HfO2 in C2/m by r2SCAN meta-GGA => unit-cell volume (Z = 8) 347.8 Å³
NaK3O in Pm-3m by r2SCAN meta-GGA => unit cell volume (Z = 1) 171.1 Å³, volume per atom 34.22 Å³
V2SrSb2 in I4/mmm by r2SCAN meta-GGA => conventional cell volume (10 atoms) 251.0 Å³, volume per atom 25.10 Å³
Li9SbAs2 in Immm by PBEsol+D3(BJ) => unit-cell volume 339.9 Å³, number of formula units Z 2
Nb4W3Mo4 in C2/m by r2SCAN meta-GGA => unit cell volume (22 atoms) 361.7 Å³
Ga2Ca6As2Se5 in R3m by r²SCAN+rVV10 => unit cell volume (hexagonal axes, 45 atoms) 1117 Å³
C3H5N3O8 in Cmc21 by SevenNet-l3i5+D3(BJ) (machine-learned potential) => unit-cell volume (Z = 4) 778.7 Å³, volume per atom 10.25 Å³
ThMn in Pm-3m by r2SCAN meta-GGA => unit cell volume (2 atoms) 49.72 Å³, volume per atom 24.86 Å³
GaB2N2P in P3m1 by vdW-DF3-opt2 => unit-cell volume 127.8 Å³, number of formula units Z 2
MgSO4 in Cmcm by r2SCAN meta-GGA => conventional cell volume 264.7 Å³, number of atoms in the cell 24
Rh2TaMg in Fm-3m by LAK => unit cell volume 252.6 Å³, number of formula units Z 4, volume per atom 15.79 Å³
monoclinic BiBaO3 in C2/m by PBE+D3(BJ) => conventional cell volume (Z = 4) 335.3 Å³
GaInAsSb in Pmm2 by DFT (PBEsol) => unit cell volume 113.6 Å³, number of atoms in the cell 4
Sc2PBi in P63/mmc by r2SCAN meta-GGA => unit cell volume 181.0 Å³, number of atoms in the cell 8
Pd2LiSn in Fm-3m by DFT (PBEsol) => unit-cell volume 244.5 Å³, number of formula units Z 4
NiCo3Hf2Si4 in C222 by SevenNet-l3i5 (machine-learned potential) => volume of the unit cell 269.1 Å³, number of atoms in the cell 20